formula, space group, method, "ε″ (interband, 0.5 eV)", "ε″ (interband, 0.75 eV)", "ε″ (interband, 1 eV)", "ε″ (interband, 1.25 eV)", "ε″ (interband, 1.5 eV)", "ε″ (interband, 2 eV)"
Ca2AuZn2As3, P63/mmc, r2SCAN, 9.1, 5.0, 3.2, 2.8, 2.6, 3.1